DFT results

According to hybrid DFT (HSE06), Mg3ZnBeTe5 (P21) has a calculated minimum direct energy gap of 3.25 eV.
At the DFT-PBEsol level, WMoRu6 (P-6m2) (remark: without LO-TO splitting) shows an ω_max(Γ) of 244 cm^-1.
At the r2SCAN+U level, RbCaCeCl6 (rubidium calcium cerium chloride) (P-31c) shows a magnetic polarization J of 0.037 T.
At the DFT (r2SCAN) level, phi-AgIn2 shows a superconducting gap Δ of 0.45 meV, a spread in the pairing gap Δ of 35 %, a London penetration length of 32 nm, a coherence length ξ of 330 nm, an electronic specific heat coefficient γ including electron-phonon enhancement of 4.7 mJ/(K² mol of formula units) and a total DOS at the Fermi level (both spins) of 0.37 per eV per atom.